Calculated properties

(110) β-SeO$_2$ surface by r2SCAN+rVV10 -> surface energy per unit area 0.37 J/m2
(01-18) NaTi$_3$VO$_3$ surface (space group R3m) by r2SCAN+rVV10 -> surface energy per unit area 1.46 J/m2
(11-20) Al(IO$_3$)$_3$ surface (space group P6$_3$), outermost layer O, subsurface IO, a half layer of O, O, 2 I, a half layer of O, O, O and O by DFT-r2SCAN -> surface energy per unit area 0.57 J/m2
(111) Y$_2$MgMnO$_6$ surface (space group C2/m), outermost layer O, subsurface O and O by r2SCAN+U -> surface energy per unit area 1.34 J/m2
(010) Ni$_2$Pd$_{16}$B$_3$ surface (space group C2/m) by DFT-r2SCAN -> surface energy per unit area 1.67 J/m2
(01-12) LiPdGa surface (space group P-3m1) by DFT-r2SCAN -> surface energy per unit area 1.01 J/m2
(110) MnBe$_3$ surface (space group P4/mmm) by DFT-r2SCAN -> surface energy per unit area 2.69 J/m2
(102) AgMg$_2$GaS$_4$ surface (space group I-42m) by DFT-r2SCAN -> surface energy per unit area 0.60 J/m2
(10-10) WRu$_5$ surface (space group P-62m), t$_{film}$ = 4.1 Å by MACE-MPA-0 (machine-learned potential) -> surface energy per unit area 2.97 J/m2
(102) BaMgSbBr surface (space group P4/nmm) by DFT-r2SCAN -> surface energy per unit area 0.31 J/m2
(010) IrPd$_8$Au$_3$Sn$_{12}$ surface (space group P2/m) by DFT-r2SCAN -> surface energy per unit area 0.97 J/m2
La4Ge2Bi (space group I-42d), (112) surface by DFT-r2SCAN -> surface energy per unit area 0.89 J/m2
(10-11) Cs$_4$BaI$_6$ surface (space group R-3c) by DFT-r2SCAN -> surface energy per unit area 0.15 J/m2
(111) L12 Pt$_3$Sn surface (space group Pm-3m), outermost layer Pt$_3$Sn, subsurface Pt$_3$Sn by DFT-r2SCAN -> surface energy per unit area 1.37 J/m2
Mg2SnS4 (space group Pnma), (121) surface by DFT-r2SCAN -> surface energy per unit area 0.53 J/m2
(11-1) Ba$_8$Ni$_6$N$_7$ surface (space group C2/c), outermost layer Ni (out of BaNi), subsurface a half layer of Ba, Ba (out of BaNi) and N by DFT-r2SCAN -> surface energy per unit area 0.78 J/m2
(010) Cs$_2$U$_2$O$_7$ surface (space group C2/m), outermost layer Cs$_2$U$_2$O$_7$, subsurface Cs$_2$U$_2$O$_7$ by DFT-r2SCAN -> surface energy per unit area 0.51 J/m2
NaNbO3 (space group R3c), (02-21) surface by DFT-r2SCAN -> surface energy per unit area 1.05 J/m2
(110) MnCo$_3$Ga$_4$ surface (space group P4/mmm), t$_{film}$ = 7.9 Å by DFT-r2SCAN -> surface energy per unit area 1.41 J/m2
(10-14) CsAcO$_2$ surface (space group R-3m) by r2SCAN+rVV10 -> surface energy per unit area 0.54 J/m2
SnGeS2 (space group Pmc21), (001) surface by r2SCAN+rVV10 -> surface energy per unit area 0.29 J/m2
(10-1) Al$_2$Te$_4$O$_{11}$ surface (space group Pc) by DFT-r2SCAN -> surface energy per unit area 0.72 J/m2
(11-20) Ba$_2$N surface (space group R-3m), t$_{film}$ = 5.9 Å by PET-OMat-S (machine-learned potential) -> surface energy per unit area 0.26 J/m2
(110) CoNi surface (space group Pm-3m) by DFT-r2SCAN (remark: perhaps lowered by a distortion) -> surface energy per unit area 2.15 J/m2
(103) Sc$_3$IrSi$_3$ surface (space group Pnma) by DFT-r2SCAN -> surface energy per unit area 1.71 J/m2
(11-20) stillwellite-type BaBPO$_5$ surface by DFT-r2SCAN -> surface energy per unit area 0.63 J/m2
(110) TaW surface (space group Fd-3m), outermost layer TaW, subsurface TaW by DFT-r2SCAN -> surface energy per unit area 3.01 J/m2
(10-1) TlBiF$_4$ surface (space group P2$_1$/m) by r2SCAN+rVV10 -> surface energy per unit area 0.36 J/m2
(110) Cu$_3$GeTe$_4$ surface (space group I-42m) by r2SCAN+rVV10 -> surface energy per unit area 0.60 J/m2
(01-12) Mn$_2$Co$_3$ surface (space group R-3m) by DFT-r2SCAN -> surface energy per unit area 2.07 J/m2
(100) ordered Hf$_{0.5}$Zr$_{2.5}$C$_2$ surface (space group C2/m), t$_{film}$ = 13.9 Å by DFT-r2SCAN -> surface energy per unit area 1.46 J/m2
YAlS3 (space group Pnma), (121) surface, ending in S (out of 3 S) over 2 S (out of 3 S) and S by DFT-r2SCAN -> surface energy per unit area 0.62 J/m2